DFT results

Task: estimate the DFT (r2SCAN) result for Ag1 Ba1 Ca1 Zn1 [F-43m].
Answer: nearest neighbours (Ba–Ag) 3.38 Å, nearest neighbours (Ba–Zn) 3.38 Å and nearest neighbours (Ca–Ag) 3.38 Å

Q: What does r²SCAN+rVV10 give for Pu1 S3 Tl3 [P2_1/m]?
A: The nearest neighbours (Pu–S) is 2.76 Å and the nearest neighbours (Tl–S) is 2.92 Å.

Task: estimate the DFT (r2SCAN) result for O6 Rh3 Sc1 [Cmmm].
Answer: nearest neighbours (Rh–O) 1.94 Å and nearest neighbours (Sc–O) 2.13 Å

Task: estimate the DFT (r2SCAN) result for Li4 Pa3 S8 [C2].
Answer: nearest neighbours (Li–S) 2.39 Å and nearest neighbours (Pa–S) 2.73 Å

Task: estimate the DFT (r2SCAN) result for Mn4 Sm3 Sn4 [Immm].
Answer: nearest neighbours (Mn–Sn) 2.74 Å and nearest neighbours (Sm–Sn) 3.22 Å

Task: estimate the r²SCAN+rVV10 result for CrV2Te6 [C2/m].
Answer: nearest neighbours (V–Te) 2.65 Å and nearest neighbours (Cr–Te) 2.71 Å

Q: What does DFT (r2SCAN) give for Cl6 Cu1 Hg1 Li2 [P1]?
A: The nearest neighbours (Cu–Cl) is 2.27 Å, the nearest neighbours (Hg–Cl) is 2.37 Å and the nearest neighbours (Li–Cl) is 2.43 Å.

Task: estimate the DFT (r2SCAN) result for Ba4 Mn1 O12 Pa3 [Im-3m].
Answer: nearest neighbours (Pa–O) 2.14 Å, nearest neighbours (Mn–O) 2.25 Å and nearest neighbours (Ba–O) 3.11 Å

Task: estimate the DFT (r2SCAN) result for Al1 Pt1 Tm1 [Pnma].
Answer: nearest neighbours (Pt–Al) 2.57 Å and nearest neighbours (Tm–Pt) 2.81 Å

Q: What does r²SCAN+rVV10 give for Tl8Po3 [C2/m]?
A: The nearest neighbours (Tl–Po) is 3.44 Å and the nearest neighbours (Tl–Tl) is 3.44 Å.

Task: estimate the r²SCAN+rVV10 result for P2 Se6 V1 [R3].
Answer: nearest neighbours (P–P) 2.18 Å, nearest neighbours (P–Se) 2.20 Å and nearest neighbours (V–Se) 2.53 Å

Task: estimate the DFT (r2SCAN) result for Ag1 Au4 Ti1 [Pmmm].
Answer: nearest neighbours (Ti–Au) 2.82 Å, nearest neighbours (Au–Au) 2.84 Å and nearest neighbours (Ag–Au) 2.88 Å

Task: estimate the DFT (r2SCAN) result for CsRbPaO4 [I4mm].
Answer: nearest neighbours (Pa–O) 2.01 Å, nearest neighbours (Cs–O) 2.95 Å and nearest neighbours (Rb–O) 3.07 Å

Q: What does DFT (r2SCAN) give for Sr2YTaO6 [P21/c]?
A: The nearest neighbours (Ta–O) is 1.99 Å, the nearest neighbours (Y–O) is 2.24 Å and the nearest neighbours (Sr–O) is 2.51 Å.

Q: What does r²SCAN+U give for Ge3 Ni2 O8 [C2/m]?
A: The nearest neighbours (Ge–O) is 1.85 Å and the nearest neighbours (Ni–O) is 1.97 Å.

Q: What does DFT (r2SCAN) give for Ni3 Pt1 Si4 Y2 [P-4m2]?
A: The nearest neighbours (Ni–Si) is 2.28 Å, the nearest neighbours (Pt–Si) is 2.41 Å and the nearest neighbours (Y–Si) is 3.02 Å.

Q: What does DFT (r2SCAN) give for Sc5InGa4 [P4/mmm]?
A: The nearest neighbours (Sc–Ga) is 2.89 Å and the nearest neighbours (Sc–In) is 3.09 Å.

Q: What does DFT (r2SCAN) give for Co1 V8 [I4/mmm]?
A: The nearest neighbours (V–Co) is 2.54 Å and the nearest neighbours (V–V) is 2.55 Å.

Task: estimate the DFT (r2SCAN) result for In7 Pd4 Sr3 [C2/m].
Answer: nearest neighbours (Pd–In) 2.73 Å and nearest neighbours (Sr–Pd) 3.22 Å

Q: What does DFT (r2SCAN) give for Mg4 Pd1 Zn3 [P4/mmm]?
A: The nearest neighbours (Mg–Pd) is 2.73 Å and the nearest neighbours (Mg–Zn) is 2.81 Å.

Task: estimate the DFT (r2SCAN) result for Ag1 Pd2 W1 [P4/mmm].
Answer: nearest neighbours (W–Pd) 2.73 Å and nearest neighbours (Ag–Ag) 2.79 Å

Task: estimate the DFT (r2SCAN) result for Au1 Ga1 Zn3 [P2_1].
Answer: nearest neighbours (Zn–Ga) 2.58 Å, nearest neighbours (Au–Ga) 2.61 Å and nearest neighbours (Zn–Zn) 2.61 Å

Task: estimate the DFT (r2SCAN) result for Sb5 Ti11 [I422].
Answer: nearest neighbours (Ti–Sb) 2.67 Å and nearest neighbours (Ti–Ti) 2.67 Å

Task: estimate the r²SCAN+rVV10 result for PtBi3Te [P21/m].
Answer: nearest neighbours (Pt–Bi) 2.74 Å and nearest neighbours (Bi–Te) 3.03 Å

Q: What does DFT (r2SCAN) give for Ag1 Mn1 O8 Se2 [C2/m]?
A: The nearest neighbours (Se–O) is 1.61 Å, the nearest neighbours (Mn–O) is 1.87 Å and the nearest neighbours (Ag–O) is 2.39 Å.

Task: estimate the r²SCAN+rVV10 result for Ga4 Hg1 Sb4 Se1 [R3m].
Answer: nearest neighbours (Ga–Se) 2.42 Å, nearest neighbours (Ga–Sb) 2.64 Å and nearest neighbours (Hg–Sb) 2.72 Å

Task: estimate the DFT (r2SCAN) result for CsLiEu2O4 [Cmcm].
Answer: nearest neighbours (Li–O) 1.97 Å, nearest neighbours (Eu–O) 2.29 Å and nearest neighbours (Cs–O) 3.08 Å

Q: What does DFT (r2SCAN) give for Au2 Ba3 Ga6 La1 [P6/mmm]?
A: The nearest neighbours (Ga–Ga) is 2.48 Å, the nearest neighbours (Au–Ga) is 2.69 Å, the nearest neighbours (La–Ga) is 3.43 Å and the nearest neighbours (Ba–Au) is 3.51 Å.

Task: estimate the r²SCAN+U result for Na2Ce2TiSiO6(CO3)2 [P-1].
Answer: nearest neighbours (C–O) 1.26 Å, nearest neighbours (Si–O) 1.62 Å, nearest neighbours (Ti–O) 1.93 Å, nearest neighbours (Na–O) 2.22 Å and nearest neighbours (Ce–O) 2.40 Å

Task: estimate the DFT (r2SCAN) result for O16 Sr2 Zr7 [R-3].
Answer: nearest neighbours (Zr–O) 2.04 Å and nearest neighbours (Sr–O) 2.54 Å

Task: estimate the r²SCAN+U+rVV10 result for Cl2 Ni2 O8 Sr1 Te3 [P2_1/c].
Answer: nearest neighbours (Te–O) 1.87 Å, nearest neighbours (Ni–O) 2.03 Å, nearest neighbours (Ni–Cl) 2.39 Å and nearest neighbours (Sr–O) 2.46 Å

Q: What does r²SCAN+U give for Ce2 Hf2 O7 [Fd-3m]?
A: The nearest neighbours (Hf–O) is 2.08 Å and the nearest neighbours (Ce–O) is 2.32 Å.